DFT results

| compound | symmetry | functional | unit cell volume (Z = 1) [Å³] | volume per atom [Å³] |
|---|---|---|---|---|
| Ca3BN3 | P4/mmm, no. 123 | HSE06 hybrid DFT | 102.6 | 14.65 |